| Compound | Space group | Functional | Least principal strain coefficient in a field along the polar axis [pC/N] | Largest coupling of a shear thickness vibration [%] | Largest transverse coefficient e31,f of a clamped film [C/m²] | Largest harvesting figure e31,f²/ε [GPa] |
|---|---|---|---|---|---|---|
| O5V2 | Pmc21 | DFT-r2SCAN | -15.4 | 9.7 | 0.77 | 4.1 |